Simulation summary

HSE06 hybrid DFT run on Co2 Cr1 Ge1 (space group Fm-3m, #225) finished: net moment = 4.04 μB/formula unit
r2SCAN meta-GGA run on Ti4CoPd (space group P4/mmm) finished: net moment = 0.57 μB/formula unit